With DFT-r2SCAN, we obtain for HfZrTiPd4As4 (Pm, monoclinic) a states at the Fermi level of 0.10 per eV per atom.

With DFT-r2SCAN, we obtain for MgZn3O4 (Cm, monoclinic) a Frohlich coupling (hole) of 2.7 and a Frohlich coupling (electron) of 0.94.

Calculations on Sr2TiTaO6 (P-1, triclinic) with r2SCAN+U yield a quadrupole coupling size (Ti) of 35.3 MHz, a highest NQR line (Ti) of 7.50 MHz, a field gradient Vzz (Ta) of 6.28 ×10²¹ V/m², a field gradient's asymmetry (Ta) of 0.47, a quadrupole coupling size (Ta) of 482 MHz and a highest NQR line (Ta) of 101 MHz.

With r2SCAN+rVV10, we obtain for LuTeAt (Pmmn, orthorhombic) an energy of formation of -1.41 eV/atom.